| Crystal | Symmetry | Theory | Result |
|---|---|---|---|
| tetragonal Ti$_4$CaSrBa$_2$O$_{12}$ | I4/mmm | MACE-MPA-0 (machine-learned potential) | unit cell volume (40 atoms) 502.1 Å³ |
| orthorhombic SbB$_2$P$_3$ | Cmcm | PET-OMat-S (machine-learned potential) | volume of the conventional unit cell (24 atoms) 473.1 Å³ |
| In2PBi | R3m | DFT (LDA) | conventional cell volume (hexagonal axes) 729.7 Å³; number of formula units Z 6; volume per atom 30.41 Å³ |
| BeH | C2/m | DFT (r2SCAN) | unit cell volume 61.20 Å³; number of atoms in the cell 8; volume per atom 7.650 Å³ |
| orthorhombic GaBiPSb | Pmm2 | DFT (LDA) | unit-cell volume 103.8 Å³; number of atoms in the cell 4 |
| tetragonal Zr$_6$C$_2$N | P4$_2$/mnm | DFT (r2SCAN) | cell volume V (Z = 2) 302.9 Å³ |
| tetragonal TaTiSe | P4/nmm | rVV10 | unit cell volume (6 atoms) 115.0 Å³ |
| hexagonal AgYbGe | P$\bar{6}$2m | TM | unit cell volume 178.7 Å³; number of atoms in the cell 9 |